{"formula": "La2Rh15In2", "sg": "R-3m", "xc": "r2SCAN meta-GGA", "total magnetic moment [μB/formula unit]": 0.00}
{"formula": "MgPt2Cd", "sg": "P4/mmm, No. 123", "xc": "r2SCAN meta-GGA", "total magnetic moment [μB/formula unit]": 0.00}
{"formula": "YCoIrB2", "sg": "F222, No. 22", "xc": "DFT (PBE)", "total magnetic moment [μB/formula unit]": 0.00}
{"formula": "FeTi3Nb2O12", "sg": "Pmna", "xc": "r2SCAN+U", "total magnetic moment [μB/formula unit]": 0.00}
{"formula": "brunogeierite (Fe2GeO4)", "xc": "DFT-LDA", "remark": "other calculations of this phase find no net moment", "total magnetic moment [μB/formula unit]": 8.00}
{"formula": "UFeAl", "sg": "P-62m, No. 189", "xc": "mBEEF", "remark": "doubtful", "total magnetic moment [μB/formula unit]": 0.88}
{"formula": "LiCr2AsO6", "sg": "R3, No. 146", "xc": "r2SCAN+U", "total magnetic moment [μB/formula unit]": 6.0}
{"formula": "TlGa4As2P3", "sg": "C2", "xc": "r2SCAN+rVV10", "total magnetic moment [μB/formula unit]": 0.00}